Compound; Symmetry; Functional; Result
LaAcN2; Cm; r²SCAN+rVV10; "calculated density 8.24 g/cm3; energy relative to competing phases 4 meV/atom; cohesive energy of the solid 5.88 eV/atom"
La6Co2Al; Immm; DFT-r2SCAN; calculated density 6.37 g/cm3
Ca6SnSiO2; Pmma; DFT-HSE06; "calculated density 3.207 g/cm3; mean nearest-neighbor separation 2.570 Å; lattice parameter along the a axis 6.750 Å; b-axis length 4.771 Å; c-axis lattice parameter 13.48 Å; mean bond length at the Si site for 12-fold coordination 3.350 Å"
Mg2Ag6In; P4_2/mnm; DFT-r2SCAN; "calculated density 8.30 g/cm3; energy relative to competing phases 8 meV/atom; cohesive energy of the solid 2.68 eV/atom; DOS at the Fermi level 0.28 per eV per atom"